{"compound": "Ta8Sn", "space_group": "Immm", "method": "r2SCAN meta-GGA", "volume [Å³ per atom]": 18.4}